formula	space group	functional	result
RhCo2Ni	P3m1	MACE-MPA-0 (machine-learned potential)	cell volume 47.97 Å³; number of formula units Z 1; volume per atom 11.99 Å³
KI	Fm-3m	r2SCAN meta-GGA	volume of the conventional unit cell (Z = 4) 356.8 Å³; volume per atom 44.60 Å³
GeV2MoO10	P-1	r²SCAN+U	cell volume V (Z = 2) 412.7 Å³; volume per atom 14.74 Å³
CaY2AlO	P4/mmm	DFT-LDA	unit cell volume (5 atoms) 100.9 Å³